Calculated properties

Compound; Space group; Functional; Result
In5Mn2Nb4; P2/m; DFT-r2SCAN; "mean Bader atomic volume of niobium 17.0 Å3; mean Bader atomic volume of manganese 13.9 Å3; mean Bader atomic volume of indium 22.3 Å3"
NaScSnBr6; P-31c; r2SCAN+rVV10; "mean Bader atomic volume of sodium 9.1 Å3; mean Bader atomic volume of scandium 10.4 Å3; mean Bader atomic volume of tin 23.7 Å3; mean Bader atomic volume of bromine 38.1 Å3"
CuIn3As2Se2; P-4m2; r2SCAN+rVV10; "mean Bader atomic volume of copper 15.8 Å3; mean Bader atomic volume of indium 22.5 Å3; mean Bader atomic volume of arsenic 32.2 Å3; mean Bader atomic volume of selenium 30.7 Å3"
Pt2ZnSe3; P-3m1; DFT-r2SCAN; "mean Bader atomic volume of zinc 15.1 Å3; mean Bader atomic volume of platinum 19.6 Å3; mean Bader atomic volume of selenium 21.5 Å3"
Rh5IrIn6; P2/m; DFT-r2SCAN; "mean Bader atomic volume of rhodium 17.9 Å3; mean Bader atomic volume of iridium 20.4 Å3; mean Bader atomic volume of indium 14.7 Å3"
RhNaCl4; C2/c; r2SCAN+rVV10; "mean Bader atomic volume of sodium 9.2 Å3; mean Bader atomic volume of rhodium 13.2 Å3; mean Bader atomic volume of chlorine 29.1 Å3"
AlPtCoSc; F-43m; DFT-r2SCAN; "mean Bader atomic volume of scandium 9.4 Å3; mean Bader atomic volume of cobalt 15.8 Å3; mean Bader atomic volume of platinum 26.8 Å3; mean Bader atomic volume of aluminum 7.6 Å3"
Ir2Ca3Si4; C2/m; DFT-r2SCAN; "mean Bader atomic volume of calcium 13.5 Å3; mean Bader atomic volume of iridium 27.3 Å3; mean Bader atomic volume of silicon 20.2 Å3"
In3Sb; P63/mmc; r2SCAN+rVV10; "mean Bader atomic volume of indium 25.1 Å3; mean Bader atomic volume of antimony 32.4 Å3"
Mn2OF3; Pnma; r2SCAN+U; "mean Bader atomic volume of manganese 9.1 Å3; mean Bader atomic volume of oxygen 14.3 Å3; mean Bader atomic volume of fluorine 13.6 Å3"
Mg5In4; I4/mmm; DFT-r2SCAN; "mean Bader atomic volume of magnesium 12.2 Å3; mean Bader atomic volume of indium 36.6 Å3"
TiMn5Al4; P4/mmm; DFT-r2SCAN; "mean Bader atomic volume of titanium 10.8 Å3; mean Bader atomic volume of manganese 16.3 Å3; mean Bader atomic volume of aluminum 12.2 Å3"
Ag2LiCsCl4; I-42m; r2SCAN+rVV10; "mean Bader atomic volume of cesium 33.5 Å3; mean Bader atomic volume of lithium 3.5 Å3; mean Bader atomic volume of silver 24.2 Å3; mean Bader atomic volume of chlorine 30.5 Å3"
AuPtPdB; R3m; DFT-r2SCAN; "mean Bader atomic volume of palladium 15.2 Å3; mean Bader atomic volume of platinum 16.8 Å3; mean Bader atomic volume of gold 19.7 Å3; mean Bader atomic volume of boron 5.9 Å3"
Co3O2F4; P-1; r2SCAN+U; "mean Bader atomic volume of cobalt 8.3 Å3; mean Bader atomic volume of oxygen 12.8 Å3; mean Bader atomic volume of fluorine 12.0 Å3"
AlMoW2; Ama2; DFT-r2SCAN; "mean Bader atomic volume of tungsten 18.9 Å3; mean Bader atomic volume of molybdenum 16.4 Å3; mean Bader atomic volume of aluminum 6.9 Å3"
C5H11IN2OS; P-1; r2SCAN+rVV10; "mean Bader atomic volume of carbon 9.4 Å3; mean Bader atomic volume of hydrogen 4.9 Å3; mean Bader atomic volume of oxygen 20.4 Å3; mean Bader atomic volume of nitrogen 13.6 Å3; mean Bader atomic volume of sulfur 25.6 Å3; mean Bader atomic volume of iodine 52.7 Å3"
Al3Ru2MnTi3; P-62m; DFT-r2SCAN; "mean Bader atomic volume of titanium 10.4 Å3; mean Bader atomic volume of manganese 19.6 Å3; mean Bader atomic volume of ruthenium 25.2 Å3; mean Bader atomic volume of aluminum 9.9 Å3"
Sn2AgSb3; Cc; r2SCAN+rVV10; "mean Bader atomic volume of silver 26.5 Å3; mean Bader atomic volume of tin 31.2 Å3; mean Bader atomic volume of antimony 37.5 Å3"
Cr3MgAc4O12; P-1; r2SCAN+U; "mean Bader atomic volume of magnesium 4.3 Å3; mean Bader atomic volume of chromium 7.1 Å3; mean Bader atomic volume of actinium 19.6 Å3; mean Bader atomic volume of oxygen 11.8 Å3"
Au2Pd15La2; R-3m; DFT-r2SCAN; "mean Bader atomic volume of lanthanum 20.7 Å3; mean Bader atomic volume of palladium 16.7 Å3; mean Bader atomic volume of gold 18.9 Å3"
MgMn2Se3; Immm; DFT-r2SCAN; "mean Bader atomic volume of magnesium 6.1 Å3; mean Bader atomic volume of manganese 12.4 Å3; mean Bader atomic volume of selenium 30.0 Å3"
Al3Ti12Si; Pmmm; DFT-r2SCAN; "mean Bader atomic volume of titanium 14.2 Å3; mean Bader atomic volume of aluminum 23.1 Å3; mean Bader atomic volume of silicon 24.4 Å3"
AuCu3F8; P-1; r2SCAN+U; "mean Bader atomic volume of copper 9.7 Å3; mean Bader atomic volume of gold 19.6 Å3; mean Bader atomic volume of fluorine 13.7 Å3"
Fr2YInI6; Fm-3m; r2SCAN+rVV10; "mean Bader atomic volume of francium 51.8 Å3; mean Bader atomic volume of yttrium 15.6 Å3; mean Bader atomic volume of indium 27.6 Å3; mean Bader atomic volume of iodine 55.9 Å3"
NiIrZn; I4mm; DFT-r2SCAN; "mean Bader atomic volume of nickel 10.9 Å3; mean Bader atomic volume of iridium 16.4 Å3; mean Bader atomic volume of zinc 11.0 Å3"
YScMn2Si2; P4mm; DFT-r2SCAN; "mean Bader atomic volume of yttrium 16.3 Å3; mean Bader atomic volume of scandium 12.8 Å3; mean Bader atomic volume of manganese 13.7 Å3; mean Bader atomic volume of silicon 25.9 Å3"
YMn3B4O12; R3; r2SCAN+U; "mean Bader atomic volume of yttrium 12.4 Å3; mean Bader atomic volume of manganese 8.0 Å3; mean Bader atomic volume of boron 1.5 Å3; mean Bader atomic volume of oxygen 13.0 Å3"
ScYO3; Ibca; DFT-r2SCAN; "mean Bader atomic volume of yttrium 12.6 Å3; mean Bader atomic volume of scandium 8.9 Å3; mean Bader atomic volume of oxygen 15.2 Å3"
PdAg6F12; R-3; DFT-r2SCAN; "mean Bader atomic volume of silver 17.8 Å3; mean Bader atomic volume of palladium 11.1 Å3; mean Bader atomic volume of fluorine 13.4 Å3"
TiYF7; P21/c; DFT-r2SCAN; "mean Bader atomic volume of yttrium 11.8 Å3; mean Bader atomic volume of titanium 6.5 Å3; mean Bader atomic volume of fluorine 14.5 Å3"
Ga2AuCa5; I4/mcm; DFT-r2SCAN; "mean Bader atomic volume of calcium 17.5 Å3; mean Bader atomic volume of gold 58.2 Å3; mean Bader atomic volume of gallium 41.1 Å3"